DFT results

crystal, symmetry, case, theory, remark, result
NiAs-type titanium arsenide, -, -, WC+SOC, -, density of states within about 0.2 eV of the Fermi level 0.823 states/eV per atom
B2 MgAg, "Pm3̄m, No. 221", -, PBE+D3(BJ), -, "density of states within about 0.2 eV of the Fermi level 0.277 states/eV per atom; mean Fermi velocity 12.77 10⁵ m/s; Drude plasma energy (mean over directions) 8.573 eV; resistivity times mean free path, ρλ (mean over directions) 9.023 10⁻¹⁶ Ω m²"
ZrTiSi4, F222, -, optB88-vdW, -, density of states within about 0.2 eV of the Fermi level 0.364 states/eV per atom
D022 titanium trialuminide, -, -1% uniaxial strain along [110], PW91, -, density of states within about 0.2 eV of the Fermi level 0.426 states/eV per atom; mean Fermi velocity 4.677 10⁵ m/s
L12 LuPt3, Pm-3m, -, DFT (PBE), -, density of states within about 0.2 eV of the Fermi level 0.707 states/eV per atom; mean Fermi velocity 3.837 10⁵ m/s
NbW₃, "Pm3̄m, No. 221", -, DFT (PBE), -, density of states within about 0.2 eV of the Fermi level 1.476 states/eV per atom; mean Fermi velocity 3.420 10⁵ m/s
(110) gamma-titanium aluminide surface, -, 6.0 Å film, LDA (VWN), -, density of states within about 0.2 eV of the Fermi level 1.333 states/eV per atom
Al₂PSb, "R3m, No. 160", on the lattice of Al2PAs, DFT (LDA), -, density of states within about 0.2 eV of the Fermi level 0.070 states/eV per atom
TaNbC2, P-6m2, -, DFT (LDA), -, density of states within about 0.2 eV of the Fermi level 0.447 states/eV per atom; mean Fermi velocity 6.031 10⁵ m/s
NbTa2VC4, P4/mmm, on the lattice of HfTa2VC4, DFT (PBEsol), -, density of states within about 0.2 eV of the Fermi level 0.454 states/eV per atom
Pb, I41/amd, -, PW91, -, density of states within about 0.2 eV of the Fermi level 0.643 states/eV per atom
WMoGe2Si2, Cm, -, DFT (r2SCAN), -, density of states within about 0.2 eV of the Fermi level 0.107 states/eV per atom
TiAgAl₂, "P4/mmm, No. 123", -, DFT (PBE), -, "density of states within about 0.2 eV of the Fermi level 0.495 states/eV per atom; mean Fermi velocity 4.530 10⁵ m/s; Drude plasma energy (mean over directions) 4.285 eV; Drude plasma energy (in the basal plane) 3.891 eV; Drude plasma energy (along c) 4.981 eV; resistivity times mean free path, ρλ (mean over directions) 14.43 10⁻¹⁶ Ω m²"
CuAuSn, I4/mmm, -, DFT (PBE), -, density of states within about 0.2 eV of the Fermi level 0.319 states/eV per atom
HfOsSi, "P6̄2m, No. 189", +2.4% uniaxial strain along [11-20], DFT (r2SCAN), "doubtful: the average over energy may be far from the value at the Fermi level itself, and can even change the other way", density of states within about 0.2 eV of the Fermi level 0.415 states/eV per atom
platinum monogermanide (PtGe), "P6₃/mmc, No. 194", -, DFT (LDA), -, density of states within about 0.2 eV of the Fermi level 0.442 states/eV per atom; mean Fermi velocity 7.774 10⁵ m/s